| Crystal | Symmetry | System | Functional | Result |
|---|---|---|---|---|
| BeCdHgTe3 | P3m1 | - | PET-OMat-S (machine-learned potential) | formation energy per atom -0.24 eV per atom |
| TlCu2Br2Cl | Cmcm | - | r²SCAN+rVV10 | electron effective mass along a 0.50 m₀; effective electron mass in the c direction 0.73 m₀; electron mass parallel to the b-axis 0.74 m₀ |
| GaAlP2 | P-4m2 | P on the Ga site, in the growth that favours it most | r²SCAN with HSE06 band edges | E_form at the VBM (q = +2) -0.49 eV; E_form at the VBM (q = +1) 0.55 eV; E_form at the VBM (q = 0) 1.94 eV; E_form at the VBM (q = -1) 4.05 eV; E_form at the VBM (q = -2) 6.60 eV |
| CaSc2Se4 | P2/m | - | HSE06+SOC | S_undoped(900 K) -120 μV/K |